C₆H₅O₃PSn (Cc, no. 9)
functional: r2SCAN+rVV10
energy above hull: 118 meV/atom
cohesive energy: 5.20 eV/atom
density: 2.49 g/cm³
formation energy with spin-orbit coupling: -0.605 eV/atom

AlAgSe₂ (P4₂/m, no. 84)
functional: r2SCAN+rVV10
energy above hull: 97 meV/atom
cohesive energy: 3.69 eV/atom
density: 4.31 g/cm³
expt.: AlAgSe2 (chalcopyrite, I-42d): density = 5.07 g/cm³ (X-ray)